Computed values

According to r²SCAN+rVV10, HfP2Se6 (R3) has a hafnium phonon band centre of 115 1/cm, a phosphorus phonon band centre of 379 1/cm and a selenium phonon band centre of 140 1/cm.

At the r²SCAN+U level, CoMnV4O12 (#1) shows a cobalt phonon band centre of 186 1/cm, a manganese phonon band centre of 188 1/cm, a vanadium phonon band centre of 403 1/cm and an oxygen phonon band centre of 425 1/cm.

At the DFT-r2SCAN level, Pr2ThS5 (#62) shows a praseodymium phonon band centre of 106 1/cm, a thorium phonon band centre of 104 1/cm and a sulfur phonon band centre of 225 1/cm.

According to DFT-r2SCAN, Dy3Ni6Ga2 (#229) has a dysprosium phonon band centre of 104 1/cm, a nickel phonon band centre of 166 1/cm and a gallium phonon band centre of 169 1/cm.

At the r²SCAN+U level, NaFeMo2O8 (#15) shows a sodium phonon band centre of 156 1/cm, an iron phonon band centre of 241 1/cm, a molybdenum phonon band centre of 294 1/cm and an oxygen phonon band centre of 434 1/cm.

At the DFT-r2SCAN level, In2SnTeO8 (#65) shows an indium phonon band centre of 179 1/cm, a tin phonon band centre of 201 1/cm, a tellurium phonon band centre of 257 1/cm and an oxygen phonon band centre of 458 1/cm.

At the DFT-r2SCAN level, NaBa3TaO6 (#167) shows a sodium phonon band centre of 205 1/cm, a barium phonon band centre of 107 1/cm, a tantalum phonon band centre of 172 1/cm and an oxygen phonon band centre of 358 1/cm.

According to DFT-r2SCAN, CoNiSi4 (#123) has a cobalt phonon band centre of 264 1/cm, a nickel phonon band centre of 239 1/cm and a silicon phonon band centre of 327 1/cm.

At the r²SCAN+U level, YBiFe2O6 (R3) shows an yttrium phonon band centre of 169 1/cm, a bismuth phonon band centre of 101 1/cm, an iron phonon band centre of 251 1/cm and an oxygen phonon band centre of 390 1/cm.

At the r²SCAN+rVV10 level, monoclinic Fe3Se4 shows an arithmetic mean of the phonon frequencies of 140 1/cm, a T_D derived from the average phonon frequency of 269 K, a largest gap in the vibrational density of states (VDOS) of 0 1/cm, a vibrational zero-point energy of 26.1 meV/atom and a specific isochoric heat capacity c_v at T = 298 K of 0.346 J/(g K).

At the r²SCAN+U level, NiPtO4 (#65) shows a nickel phonon band centre of 250 1/cm, a platinum phonon band centre of 205 1/cm and an oxygen phonon band centre of 479 1/cm.

At the r²SCAN+U level, FeOF (#84) shows an iron phonon band centre of 257 1/cm, an oxygen phonon band centre of 460 1/cm and a fluorine phonon band centre of 288 1/cm.

According to DFT-r2SCAN, NaCu3F7 (#15) has a sodium phonon band centre of 158 1/cm, a copper phonon band centre of 216 1/cm and a fluorine phonon band centre of 290 1/cm.

At the DFT-r2SCAN level, Ag2MgSiS4 (#121) shows a silver phonon band centre of 68 1/cm, a magnesium phonon band centre of 238 1/cm, a silicon phonon band centre of 381 1/cm and a sulfur phonon band centre of 258 1/cm.

At the r²SCAN+U level, NiPt(BO3)2 (#148) shows a nickel phonon band centre of 222 1/cm, a platinum phonon band centre of 207 1/cm, a boron phonon band centre of 898 1/cm and an oxygen phonon band centre of 563 1/cm.

According to DFT-r2SCAN, K3Cu(CN)4 (#161) has a potassium phonon band centre of 108 1/cm, a copper phonon band centre of 166 1/cm, a carbon phonon band centre of 637 1/cm and a nitrogen phonon band centre of 484 1/cm.

At the DFT-r2SCAN level, Sr2(NO3)(OH)3 (#189) shows a strontium phonon band centre of 135 1/cm, a nitrogen phonon band centre of 933 1/cm, a hydrogen phonon band centre of 1601 1/cm and an oxygen phonon band centre of 402 1/cm.

At the r²SCAN+rVV10 level, Ba2CaBi2 (#36) shows a barium phonon band centre of 72 1/cm, a calcium phonon band centre of 165 1/cm and a bismuth phonon band centre of 64 1/cm.

At the DFT-r2SCAN level, Ir5Sn7 (#107) shows an iridium phonon band centre of 115 1/cm and a tin phonon band centre of 142 1/cm.

At the DFT-r2SCAN level, Ba3Er2Cu2PtO10 (#12) shows a barium phonon band centre of 106 1/cm, an erbium phonon band centre of 139 1/cm, a copper phonon band centre of 212 1/cm, a platinum phonon band centre of 200 1/cm and an oxygen phonon band centre of 394 1/cm.

According to DFT-r2SCAN, Nd2HgO4 (#12) has a neodymium phonon band centre of 145 1/cm, a mercury phonon band centre of 98 1/cm and an oxygen phonon band centre of 385 1/cm.

According to DFT-r2SCAN, Nd2MgCu2 (#127) has a neodymium phonon band centre of 85 1/cm, a magnesium phonon band centre of 177 1/cm and a copper phonon band centre of 114 1/cm.

At the r²SCAN+rVV10 level, Ba4As2Se (#227) shows a barium phonon band centre of 81 1/cm, an arsenic phonon band centre of 116 1/cm and a selenium phonon band centre of 95 1/cm.

According to r²SCAN+U, Mn2TiO6 (#162) has a manganese phonon band centre of 340 1/cm, a titanium phonon band centre of 263 1/cm and an oxygen phonon band centre of 479 1/cm.

According to r²SCAN+rVV10, ZnIn2Te2S2 (P1) has a zinc phonon band centre of 139 1/cm, an indium phonon band centre of 121 1/cm, a tellurium phonon band centre of 109 1/cm and a sulfur phonon band centre of 240 1/cm.

At the r²SCAN+U+rVV10 level, Co3TeO8 (#166) shows an arithmetic mean of the phonon frequencies of 442 1/cm, a T_D derived from the average phonon frequency of 848 K, a largest gap in the vibrational density of states (VDOS) of 20 1/cm, a vibrational zero-point energy of 82.2 meV/atom and a specific isochoric heat capacity c_v at T = 298 K of 0.472 J/(g K).